First-principles data

| Crystal | Space group | Theory | Unit-cell volume (hexagonal axes) [Å³] | Number of atoms in the cell |
|---|---|---|---|---|
| Cd5ZnSe6 | R3 | TPSS | 1025 | 36 |